First-principles data

NdAg2Si2 (space group #139) was studied in DFT (r2SCAN), where its bulk modulus equals 102 GPa.
Within DFT (r2SCAN), Ti4Nb2C3P3 (space group C2/c) is found to have an electron occupation of the 3d subshell per titanium atom of 2.8, an occupied Ti 3d band center relative to the Fermi level of -2.73 eV, an electron occupation of the 4d subshell per niobium atom of 4.1, an electron occupation of the 2p subshell per carbon atom of 3.3, an occupied C 2p band center relative to the Fermi level of -3.60 eV and an electron occupation of the 3p subshell per phosphorus atom of 3.7.
TiOs2Pb (space group #225) was studied in rSCAN, where its E_f equals 0.11 eV per atom.
Within hybrid DFT (HSE06), K3Nb2AsSe11 (space group #9) is found to have an E_f of -0.84 eV per atom.
La2IrPt (space group #164) was studied in DFT (r2SCAN) (remark: metallic, and in good metals electrons carry most of the heat), where its ratio of bulk to shear moduli (K/G) equals 3.38, its longitudinal sound velocity equals 3.50 km/s, its transverse speed of sound equals 1.61 km/s, its average sound velocity equals 1.81 km/s, its characteristic Debye temperature Θ equals 183 K and its theoretical minimum κL equals 0.43 W/(m·K).
Rb2YGaBr6 (space group #148) (cell parameters taken from Rb2ScGaBr6) was studied in DFT (PBEsol), where its orientationally averaged electronic relative permittivity εr,∞ equals 3.912, its n_avg (long-wavelength limit, mean over directions) equals 1.978 and its birefringence (ne − no) equals -0.040.
RbTlEr4Ta2W4O24 (space group #5) was studied in PBE0 (remark: 4f levels left out), where its theoretical band-gap energy equals 5.20 eV.
Pb6LaO7Cl (space group #12) was studied in hybrid DFT (HSE06), where its theoretical electronic band gap of a single layer equals 3.22 eV.